Simulation summary

| Compound | Space group | Functional | Result |
|---|---|---|---|
| Zr<sub>2</sub>Pd<sub>2</sub>In | P4<sub>2</sub>/mnm, No. 136 | r2SCAN meta-GGA | number of electrons in occupied 4d states per Zr atom 2.9; barycentre of the filled part of the Zr 4d band referenced to the Fermi energy -2.31 eV; number of electrons in occupied 4d states per Pd atom 9.2; barycentre of the filled part of the Pd 4d band referenced to the Fermi energy -3.88 eV; number of electrons in occupied 5s states per In atom 1.2; barycentre of the filled part of the In 5s band referenced to the Fermi energy -5.93 eV |
| BaIr<sub>2</sub>GaB | I4mm, No. 107 | r2SCAN meta-GGA | number of electrons in occupied 4p states per Ga atom 2.3; barycentre of the filled part of the Ga 4p band referenced to the Fermi energy -2.83 eV; number of electrons in occupied 2p states per B atom 2.5; barycentre of the filled part of the B 2p band referenced to the Fermi energy -3.97 eV |
| VMn<sub>4</sub>Co<sub>10</sub>Ga<sub>5</sub> | R-3m, No. 166 | r2SCAN meta-GGA | number of electrons in occupied 4s states per Ga atom 1.2; barycentre of the filled part of the Ga 4s band referenced to the Fermi energy -7.62 eV; number of electrons in occupied 4p states per Ga atom 2.8; barycentre of the filled part of the Ga 4p band referenced to the Fermi energy -3.77 eV |
| EuCuAs | P6<sub>3</sub>/mmc, No. 194 | r2SCAN meta-GGA | number of electrons in occupied 5d states per Eu atom 1.7; number of electrons in occupied 4f states per Eu atom 6.9; barycentre of the filled part of the Eu 4f band referenced to the Fermi energy -0.33 eV; number of electrons in occupied 3d states per Cu atom 9.7; barycentre of the filled part of the Cu 3d band referenced to the Fermi energy -3.42 eV; number of electrons in occupied 4s states per As atom 1.5 |
| Ag<sub>14</sub>ZnAl | Amm2, No. 38 | r2SCAN meta-GGA | number of electrons in occupied 4d states per Ag atom 9.9; barycentre of the filled part of the Ag 4d band referenced to the Fermi energy -4.92 eV; number of electrons in occupied 3d states per Zn atom 10; barycentre of the filled part of the Zn 3d band referenced to the Fermi energy -7.69 eV; number of electrons in occupied 3p states per Al atom 2.8; barycentre of the filled part of the Al 3p band referenced to the Fermi energy -3.43 eV |
| GdCuGa3 | I4mm | r2SCAN meta-GGA | number of electrons in occupied 4s states per Ga atom 1.1; barycentre of the filled part of the Ga 4s band referenced to the Fermi energy -6.74 eV; number of electrons in occupied 4p states per Ga atom 2.2; barycentre of the filled part of the Ga 4p band referenced to the Fermi energy -3.51 eV |
| NiAuF<sub>5</sub> | C2/c, No. 15 | r2SCAN+U | number of electrons in occupied 3d states per Ni atom 8.1; occupied Ni 3d band centre relative to the VBM -2.03 eV; number of electrons in occupied 5d states per Au atom 8.7; occupied Au 5d band centre relative to the VBM -3.08 eV; number of electrons in occupied 2p states per F atom 5.6; occupied F 2p band centre relative to the VBM -3.17 eV |
| Rh5Ge3 | Pbam | r2SCAN meta-GGA | number of electrons in occupied 4d states per Rh atom 8.4; barycentre of the filled part of the Rh 4d band referenced to the Fermi energy -2.81 eV; number of electrons in occupied 4s states per Ge atom 1.3; barycentre of the filled part of the Ge 4s band referenced to the Fermi energy -9.88 eV; number of electrons in occupied 4p states per Ge atom 2.6; barycentre of the filled part of the Ge 4p band referenced to the Fermi energy -4.60 eV |
| Cs<sub>2</sub>MoC<sub>2</sub>O<sub>4</sub>S<sub>5</sub> | Pna2<sub>1</sub>, No. 33 | r2SCAN meta-GGA | number of electrons in occupied 2p states per O atom 4.6; occupied O 2p band centre relative to the VBM -4.57 eV; number of electrons in occupied 3p states per S atom 4.2; occupied S 3p band centre relative to the VBM -2.99 eV |
| Mg<sub>3</sub>Pd<sub>2</sub>AgIn<sub>3</sub> | P-62m, No. 189 | r2SCAN meta-GGA | number of electrons in occupied 4d states per Pd atom 9.5; barycentre of the filled part of the Pd 4d band referenced to the Fermi energy -3.00 eV; number of electrons in occupied 4d states per Ag atom 9.8; barycentre of the filled part of the Ag 4d band referenced to the Fermi energy -5.64 eV; number of electrons in occupied 5s states per In atom 1.4; barycentre of the filled part of the In 5s band referenced to the Fermi energy -5.77 eV |
| Tl4PaNp3O12 | R-3 | r2SCAN+U | number of electrons in occupied 6s states per Tl atom 1.8; occupied Tl 6s band centre relative to the VBM -3.41 eV; number of electrons in occupied 6p states per Tl atom 0.5; occupied Tl 6p band centre relative to the VBM -3.27 eV; number of electrons in occupied 6d states per Pa atom 1.7; occupied Pa 6d band centre relative to the VBM -4.06 eV |
| ZnGeP | C2/m, No. 12 | r2SCAN meta-GGA | number of electrons in occupied 3d states per Zn atom 10; occupied Zn 3d band centre relative to the VBM -7.49 eV; number of electrons in occupied 4s states per Ge atom 1.4; occupied Ge 4s band centre relative to the VBM -8.81 eV; number of electrons in occupied 4p states per Ge atom 2.9; occupied Ge 4p band centre relative to the VBM -3.58 eV |